r2SCAN run on rhombohedral NbCu3Te3Se (space group R3m) (remark: signs depend on the cell's orientation) finished: second harmonic generation (SHG) coefficient d22 = 37.0 pm/V, second harmonic generation (SHG) coefficient d33 = -18.3 pm/V, second harmonic generation (SHG) coefficient d31 = 9.87 pm/V